First-principles data

AM05 predicts that La incorporated on the Y sublattice (La_Y) in CuYSi (P6_3/mmc) (1 in every 8 substituted) (remark: doubtful: it includes the strain energy of another functional's geometry) has a substitution energy of 0.44 eV.
GAM predicts that Pt incorporated on the Cu sublattice (Pt_Cu) in HgCu2GeSSe3 (Cm) (1 in every 8 substituted) (remark: doubtful: it includes the strain energy of another functional's geometry) has a substitution energy of 1.10 eV.